Computed values

Q: What does r²SCAN+rVV10 give for CsSiN2H (space group Cmcm, no. 63)?
A: The total spin moment is 0.00 μB/formula unit.

Q: What does r²SCAN+rVV10 give for Mn2FeCl7 (space group P-1, no. 2) (remark: the magnetic order is undecided)?
A: The total spin moment is 0.00 μB/formula unit.

Task: estimate the DFT-HSE06 result for chromium orthoborate (space group R-3c, no. 167).
Answer: total spin moment 0.00 μB/formula unit

Task: estimate the DFT-PBEsol result for Ni7Pd (space group Fm-3m, no. 225).
Answer: total spin moment 4.85 μB/formula unit

Task: estimate the DFT-r2SCAN result for BiNb11Te16 (space group Pm, no. 6).
Answer: total spin moment 0.00 μB/formula unit

Task: estimate the DFT-PBE result for nickel manganite (space group Imma, no. 74).
Answer: total spin moment 0.00 μB/formula unit

Q: What does DFT-r2SCAN give for half-Heusler zirconium nickel stannide (space group F-43m, no. 216)?
A: The total spin moment is 0.00 μB/formula unit.

Task: estimate the DFT-HSE06 result for Li8Mn3Ge4O15 (space group Cm, no. 8) (remark: the magnetic order is undecided).
Answer: total spin moment 5.00 μB/formula unit

Q: What does DFT-r2SCAN give for MgV2O4 (space group I41/a, no. 88) (remark: other calculations of this phase find no net moment)?
A: The total spin moment is 4.00 μB/formula unit.

Task: estimate the DFT-r2SCAN result for Nb4CrC4 (space group I4/m, no. 87).
Answer: total spin moment 0.00 μB/formula unit

Q: What does DFT-PBE give for Sr2MnPtO6 (space group P4/mmm, no. 123) (remark: another spin order may be lower)?
A: The total spin moment is 3.18 μB/formula unit.

Task: estimate the optB86b-vdW result for Li18Cu5Cl15 (space group Amm2, no. 38).
Answer: total spin moment 0.00 μB/formula unit

Task: estimate the optB86b-vdW result for Ba16CuZn3Ga4N16 (space group Pmmm, no. 47).
Answer: total spin moment 0.00 μB/formula unit

Q: What does optB86b-vdW give for NiAl2S4 (space group C2/m, no. 12)?
A: The total spin moment is 0.00 μB/formula unit.

Task: estimate the DFT-r2SCAN result for Ba2GaO3 (space group P1, no. 1) (remark: the magnetic order is undecided).
Answer: total spin moment 0.50 μB/formula unit

Task: estimate the r²SCANh result for monoclinic magnesium wolframate.
Answer: total spin moment 0.00 μB/formula unit